Computed values

1. chalcopyrite AgAlS2, nitrogen on the sulfur site, at the chemical potential limit most favorable to the defect: r2SCAN with HSE06 band edges (remark: further charges may be stable) defect formation energy at mid-gap 2.04 eV
2. GdZnTl [P63/mmc]: r2SCAN DOS at EF with SOC 0.40 per eV per atom
3. La2SiO4Se [Pbcm], N on O's site, site 8e at 0.45 0.23 0.62: DD-RSH-CAM (1+/1−) level relative to the valence band maximum 0.98 eV, (1+/1−) level's depth below the conduction band minimum 3.43 eV
4. MoBr4 [C2/m], +1.6% [001] uniaxial strain, lateral dimensions fixed: optPBE-vdW largest local spin magnetic moment μ_spin 0.758 Bohr magnetons